Computed values

Crystal  Symmetry  Case  Method  Remark  Surface energy [J/m^2]
cubic Ru2FeAl  Fm-3m  (110) surface, top layer Ru2FeAl, then Ru2FeAl  DFT-r2SCAN  -  2.6
hexagonal Ta4GaAlC2  P-6m2  (11-20) surface, 6.2 Å thin film  DFT-r2SCAN  -  2.8
hexagonal Co2Pd  P-62m  (10-10) surface, 7.8 Å thin film  DFT-HSE06  doubtful: it includes the strain energy of another functional's geometry  1.3
hexagonal Zr5AlSn3  P63/mcm  (10-11) surface, top layer a half-occupied layer of Al, then Zr  DFT-r2SCAN  -  1.7
triclinic BiCuW2O8  P-1  (100) surface  DFT-r2SCAN  -  0.5
monoclinic Ir3Cu4Al3  P2/m  (100) surface, 11.3 Å thin film  DFT-r2SCAN  -  1.9
orthorhombic Ru2Si  Pnma  (100) surface, top layer Si, then Ru  DFT-r2SCAN  -  2.7
rhombohedral CdIn4Sb4S  R3m  (11-20) surface  r2SCAN+rVV10  -  0.5
SrAu2Ga2  P4/nmm  (103) surface  DFT-r2SCAN  -  0.8
BaZr5O11  P21/c  (10-2) surface  DFT-r2SCAN  -  0.9
FeCo3  P-3m1  (10-10) surface, 8.5 Å film  MEAM (force field)  -  2.0
monoclinic Fe2Pd8Al  C2/m  (100) surface, 13.2 Å thin film  DFT-PBEsol  -  2.1